First-principles data

Crystal, Space group, System, Method, Result
Y4GeS3, I4/mmm, "(101) surface, ending in YS over YS and YGe and, on the other side, ending in YS over YGe", DFT (r2SCAN), avg. surface energy γs 1.05 J/m2; average isotropic surface stress (positive = tensile) 0.8 N/m
Sr3Pt4Si2, C2/m, "(100) surface, ending in Sr over PtSi and, on the other side, ending in Sr over Sr and PtSi", DFT (r2SCAN), avg. surface energy γs 0.77 J/m2; average isotropic surface stress (positive = tensile) 0.3 N/m
AlGa3Pt4Sr2 (101), P-4m2, "terminated by 2 Sr over PtAl and, on the other side, terminated by PtGa over PtGa and PtGa", DFT (r2SCAN), avg. surface energy γs 1.10 J/m2; average isotropic surface stress (positive = tensile) 0.8 N/m
Ti4N3, Cmmm, "(010) surface, ending in Ti2N2 over Ti2N and, on the other side, ending in Ti2N over Ti2N2", DFT (r2SCAN), avg. surface energy γs 1.86 J/m2; average isotropic surface stress (positive = tensile) 3.5 N/m
InSc3O (111), Pm-3m, "terminated by O over Sc3In and, on the other side, terminated by Sc3In over O", DFT (r2SCAN), avg. surface energy γs 1.26 J/m2; average isotropic surface stress (positive = tensile) 0.7 N/m
YRh4ZnIn2, P4/mmm, "(001) surface, ending in YIn over 2 Rh and, on the other side, ending in 2 Rh over ZnIn", DFT (r2SCAN), avg. surface energy γs 2.07 J/m2; average isotropic surface stress (positive = tensile) 1.7 N/m
SnZnSbAs (001), Cc, terminated by half a plane of SbAs over ZnSn, r2SCAN+rVV10, avg. surface energy γs 0.76 J/m2; average isotropic surface stress (positive = tensile) 1.0 N/m
Al9NiCa (10-10), P63/mmc, "terminated by 2 Ca over Al and, on the other side, terminated by Al over 4 Al", DFT (r2SCAN), avg. surface energy γs 1.03 J/m2; average isotropic surface stress (positive = tensile) -0.3 N/m
CuNiY2 (011), Amm2, "terminated by Y over Ni and, on the other side, terminated by Y over Cu", DFT (r2SCAN), avg. surface energy γs 1.38 J/m2; average isotropic surface stress (positive = tensile) 1.7 N/m
Ga5FeHf (100), P4/mmm, "terminated by 3 Ga over HfFeGa2 and, on the other side, terminated by HfFeGa2 over 3 Ga", DFT (r2SCAN), avg. surface energy γs 1.16 J/m2; average isotropic surface stress (positive = tensile) 2.4 N/m
YScO3 (yttrium scandate), Ibca, "(011) face, terminated by O over YO and, on the other side, terminated by Y2Sc2O6 over O", DFT (r2SCAN), avg. surface energy γs 1.32 J/m2; offset of occupied surface levels above the VB edge 0.28 eV; bulk CBM minus lowest unoccupied surface-state energy 0.62 eV; average isotropic surface stress (positive = tensile) 0.5 N/m
C8H8Cu2N8 (010), P21/c, "terminated by Cu over N and, on the other side, terminated by H over H", r2SCAN+rVV10, avg. surface energy γs 0.36 J/m2; average isotropic surface stress (positive = tensile) -0.3 N/m
FeMn3B4 (100), Pm, "terminated by half a plane of MnB over FeB and, on the other side, terminated by half a plane of MnB over MnB and MnB", DFT (r2SCAN), avg. surface energy γs 2.95 J/m2; average isotropic surface stress (positive = tensile) 1.9 N/m
AlTi3C (010), Cmcm, "terminated by 2 Ti over Ti and, on the other side, terminated by 2 Al over 2 Ti", DFT (r2SCAN), avg. surface energy γs 2.20 J/m2; average isotropic surface stress (positive = tensile) 1.8 N/m
CoKCs2F6 (110), Immm, "terminated by F over 2 Cs and, on the other side, terminated by KCoF4 over F", r2SCAN+U, avg. surface energy γs 0.38 J/m2; offset of occupied surface levels above the VB edge 0.60 eV; average isotropic surface stress (positive = tensile) 0.4 N/m
SiTe2 (silicon ditelluride), I-42d, "(001) face, terminated by 2 Te over Si and, on the other side, terminated by Si over 2 Te", r2SCAN+rVV10, avg. surface energy γs 0.63 J/m2; offset of occupied surface levels above the VB edge 0.17 eV; bulk CBM minus lowest unoccupied surface-state energy 0.53 eV; average isotropic surface stress (positive = tensile) 0.7 N/m
DyPdZn, P-62m, "(0001) surface, ending in Pd2Zn3 over Dy3Pd and, on the other side, ending in Dy3Pd over Pd2Zn3", DFT (r2SCAN), avg. surface energy γs 1.32 J/m2; average isotropic surface stress (positive = tensile) 0.6 N/m
ZnRu4Ti3 (0001), R-3m, "terminated by Zn over Ru and, on the other side, terminated by Ru over Ti", DFT (r2SCAN), avg. surface energy γs 2.52 J/m2; average isotropic surface stress (positive = tensile) 2.0 N/m
W3Ti (100), P4/mmm, "terminated by 2 W over TiW and, on the other side, terminated by TiW over 2 W", DFT (r2SCAN), avg. surface energy γs 3.05 J/m2; average isotropic surface stress (positive = tensile) 4.2 N/m
AlHf2Ge3 (102), Amm2, "terminated by Ge over Al and, on the other side, terminated by Ge over Ge and Hf", DFT (r2SCAN), avg. surface energy γs 1.48 J/m2; average isotropic surface stress (positive = tensile) 2.0 N/m
Sc2WMn3, C2/m, "(110) surface, ending in half a plane of Mn over Sc", DFT (r2SCAN), avg. surface energy γs 1.92 J/m2; average isotropic surface stress (positive = tensile) 1.4 N/m
AlCu2IrSc4 (10-11), R-3m, "terminated by Al over Sc and, on the other side, terminated by Sc over Cu, Sc and Ir", DFT (r2SCAN), avg. surface energy γs 1.68 J/m2; average isotropic surface stress (positive = tensile) 1.4 N/m
Sn2Zn2As3P (001), C2, "terminated by As over Zn and, on the other side, terminated by Zn over As", r2SCAN+rVV10, avg. surface energy γs 0.96 J/m2; average isotropic surface stress (positive = tensile) 1.2 N/m
Gd2Ni2In, Cmmm, "(001) surface, ending in 2 Gd over Ni2In and, on the other side, ending in Ni2In over 2 Gd", DFT (r2SCAN), avg. surface energy γs 1.42 J/m2; average isotropic surface stress (positive = tensile) 1.1 N/m
Cu3Si (tricopper silicide), I4/mmm, "(001) face, terminated by CuSi over 2 Cu and, on the other side, terminated by 2 Cu over CuSi", DFT (r2SCAN), avg. surface energy γs 1.63 J/m2; average isotropic surface stress (positive = tensile) 1.2 N/m
ZnMgTeSe (10-14), R3m, "terminated by Zn over TeSe and, on the other side, terminated by Mg over TeSe", r2SCAN+rVV10, avg. surface energy γs 0.65 J/m2; offset of occupied surface levels above the VB edge 0.48 eV; average isotropic surface stress (positive = tensile) 0.5 N/m
Bi2Ni2ZrMg (001), I-42d, "terminated by 2 Ni over MgZrBi2 and, on the other side, terminated by MgZrBi2 over 2 Ni", DFT (r2SCAN), avg. surface energy γs 1.37 J/m2; average isotropic surface stress (positive = tensile) 0.2 N/m
Ba4SrCa4, I4/mmm, "(100) surface, ending in 2 Ca over Ba and, on the other side, ending in Ba2Sr over 2 Ca", DFT (r2SCAN), avg. surface energy γs 0.43 J/m2; average isotropic surface stress (positive = tensile) 0.2 N/m
CaCu5-type lanthanum pentanickel (0001), -, "terminated by LaNi2 over 3 Ni and, on the other side, terminated by 3 Ni over LaNi2", DFT (r2SCAN), avg. surface energy γs 1.99 J/m2; average isotropic surface stress (positive = tensile) 1.7 N/m
Mo3Ir, Pm-3n, "(110) surface, ending in Mo over Ir and, on the other side, ending in Mo over Mo and Ir", DFT (r2SCAN), avg. surface energy γs 3.10 J/m2; average isotropic surface stress (positive = tensile) 0.8 N/m
YAl3N4, Cm, "(001) surface, ending in N over Al", DFT (r2SCAN), avg. surface energy γs 1.75 J/m2; average isotropic surface stress (positive = tensile) 1.7 N/m